Calculated properties

When a two-dimensional crystal of vulcanite CuTe [Pmmn, no. 59] (1L nanosheet) is calculated with rVV10, the cleavage energy is 0.4 J/m².
When GeSbV [P4/nmm, no. 129] is calculated with r2SCAN, the degree of current spin polarization (negative when minority-spin dominated) is 0.0 %, the ω_p,min over all directions is 1.54 eV, the max. eigenvalue of the ω_p tensor is 1.80 eV, the ρλ is 54.0 10⁻¹⁶ Ω m², the ρ × λ (best axis) is 46.2 10⁻¹⁶ Ω m² and the worst-axis ρλ product is 81.8 10⁻¹⁶ Ω m².
When CoF₆Mn [P312, no. 149] is calculated with r²SCAN+U, the theoretical energy band gap is 1.7 eV.
We ran LDA on a two-dimensional crystal of Br₂Pb [Pnma, no. 62] (2-layer) and found that its cleavage energy is 0.1 J/m².
We ran HSE06 on SrGeP2Se6 [P21] and found that its theoretical energy band gap is 2.7 eV.
We ran r2SCAN on BrCN₂Sc [Pmma, no. 51] and found that its enthalpy of formation is -1.1 eV/atom.
When Fe₅Ti₂ [P6/mmm, no. 191] is calculated with r2SCAN, the theoretical energy band gap is 0.0 eV.
When BN [F4̄3m, no. 216] is calculated with PBEsol, the bulk modulus B_0 is 387 GPa. Experimentally, BN (F-43m) has a bulk modulus of 400 GPa (zinc blende, 300 K).
We ran PBE on AlNbO₄ [F4̄3m, no. 216] and found that its enthalpy of formation is -2.8 eV/atom.
We ran r2SCAN on Au₃RbSn₂ [C2/c, no. 15] and found that its calculated density is 8.80 g/cm^3, its cohesion energy is 3.16 eV/atom and its total DOS at the Fermi energy is 0.19 per eV per atom.
We ran PET-OMAD-S (machine-learned potential) on TaNbRu2Sb2 [P-4m2] and found that its G_VRH is 59.91 GPa, its E_Hill is 161.6 GPa, its maximum phonon frequency at Γ (simulation cell) is 234.1 cm-1, its ΔE_mix vs. F4̄3m TaRuSb and F4̄3m NbRuSb is -1.595 meV atom⁻¹, its Voigt-Reuss-Hill Poisson ratio ν_VRH is 0.349 and its polycrystalline P-wave velocity is 4.981 km s⁻¹.
When Cr₆PtSi [Pm3̄, no. 200] is calculated with r2SCAN, the net magnetization is 0.0 Bohr magnetons per atom.
When hcp Cd is calculated with PBE, the average electron speed at the Fermi level is 12.24 10⁵ m/s, the free-carrier plasma energy averaged over all directions is 8.072 eV, the free-carrier plasma energy in the ab plane is 7.732 eV, the intraband plasma energy for polarisation parallel to the c axis is 8.713 eV, the ρ_0λ averaged over transport directions is 10.80 10⁻¹⁶ Ω m² and the product of resistivity and electron mean free path in the ab plane is 11.21 10⁻¹⁶ Ω m².
We ran GW (G₀W₀@PBE) on GeHfNi [F4̄3m, no. 216] and found that its theoretical energy band gap is 1.2 eV.
We ran r2SCAN on ferroelectric H₂KO₄P and found that its calculated density is 2.33 g/cm^3, its energy relative to competing phases is -23 meV atom⁻¹ and its cohesion energy is 4.50 eV/atom. As measured, H2KO4P (tetragonal, I-42d) has a density of 2.335 g/cm³ (powder, 299 K, X-ray diffraction).
We ran HSE06 on TeTl₂ [Fm3̄m, no. 225] and found that its calculated density is 7.24 g/cm^3 and its energy relative to competing phases is 60 meV atom⁻¹.